Simulation summary

Cs1 H4 K1 Pd1 (100) in I-4m2, d_slab = 15.2 Å by PBEsol => conduction band minimum below the vacuum level 2.01 eV
Cu3In2GaSe6 in C2, (20-1) surface, ending in Se over Cu3In3Se4, from the bulk band edges by r2SCAN => conduction band minimum below the vacuum level 4.82 eV
Al2 As1 Ga1 Sb2 (010) in Cm, d_slab = 4.2 Å by WC => conduction band minimum below the vacuum level 3.73 eV
Al1 Cu1 Ni1 Zr1 (110) in F-43m, d_slab = 4.3 Å by mTASK => conduction band minimum below the vacuum level 3.31 eV
F1 O3 Sc1 Sr2 (100) in P4/nmm, outermost layer F1 O3 Sc1 Sr2, subsurface F1 O3 Sc1 Sr2, from the bulk band edges by r2SCAN => conduction band minimum below the vacuum level 0.05 eV
CuAu-ordered GaAlAs2 (001) in P-4m2, outermost layer half a plane of Ga, subsurface As, from the bulk band edges by HSE06 => conduction band minimum below the vacuum level 3.42 eV
LuSeO3F in P21/m, (100) surface, 8.5 Å film by PBEsol => conduction band minimum below the vacuum level 3.36 eV
Ba1 Ge7 P12 (10-11) in R-3, outermost layer half a plane of Ba, subsurface Ge, from the bulk band edges by HSE06 => conduction band minimum below the vacuum level 3.10 eV